With DFT-r2SCAN, we obtain for CuAuTe2 (P3m1) a unit-cell volume of 108.5 Å³, a number of atoms in the cell of 4 and a volume per atom of 27.13 Å³.
Calculations on hexagonal Zn$_{4}$SeS$_{3}$ (P6$_{3}$mc) with DFT-r2SCAN yield a unit-cell volume of 325.6 Å³ and a number of formula units Z of 2.
Calculations on cubic Nb (Pm-3n) with MACE-MPA-0 (machine-learned potential) yield a unit-cell volume (8 atoms) of 150.2 Å³ and a volume per atom of 18.77 Å³.
With DFT-PBEsol, we obtain for tetragonal La$_{2}$NiN$_{2}$ (I4/mmm) a unit-cell volume of 165.0 Å³ and a number of formula units Z of 2.
With HSE12s+SOC, we obtain for rhombohedral Pb$_{4}$GeS$_{2}$Se$_{3}$ (R-3m) a unit-cell volume (hexagonal axes) of 794.4 Å³ and a number of atoms in the cell of 30.
Calculations on orthorhombic MoPtNi$_{6}$ (Fmmm) with SevenNet-l3i5 (machine-learned potential) yield a unit-cell volume (32 atoms) of 382.0 Å³.
With DFT (LDA), we obtain for NbPd (P4/mmm) a unit-cell volume (Z = 1) of 31.11 Å³.
With DFT-PBEsol, we obtain for monoclinic Al$_{2}$WMo (C2/m) a unit-cell volume of 120.1 Å³, a number of atoms in the cell of 8 and a volume per atom of 15.01 Å³.
Calculations on trigonal BaCaZn$_{2}$Ga$_{2}$ (P-3m1) with PBEsol+D3(BJ) yield a unit-cell volume of 133.9 Å³, a number of formula units Z of 1 and a volume per atom of 22.31 Å³.
Calculations on triclinic Cu$_{2}$ZnSnSTeSe$_{2}$ (P1) with DFT-PBEsol yield a unit-cell volume of 184.3 Å³ and a number of formula units Z of 1.
Calculations on orthorhombic HfGaGe (Imma) with r2SCAN+SOC yield a unit-cell volume of 211.2 Å³ and a number of atoms in the cell of 12.
With r2SCAN+rVV10, we obtain for monoclinic Tl$_{2}$SnS$_{3}$ (C2/m) a unit-cell volume of 651.4 Å³ and a number of formula units Z of 4.
Calculations on In2Al4P5As (P3m1) with SevenNet-0 (machine-learned potential) yield a unit-cell volume (12 atoms) of 276.1 Å³ and a volume per atom of 23.01 Å³.
With DFT-r2SCAN, we obtain for monoclinic Ti$_{8}$PdSn$_{2}$ (C2/m) a unit-cell volume (22 atoms) of 388.7 Å³.
Calculations on ZnAs2 (Pa-3) with SCAN+rVV10 yield a unit-cell volume of 229.3 Å³ and a number of atoms in the cell of 12.
Calculations on monoclinic Ti$_{3}$PdNi$_{3}$P$_{4}$ (Pm) with DFT-PBEsol yield a unit-cell volume (11 atoms) of 147.1 Å³.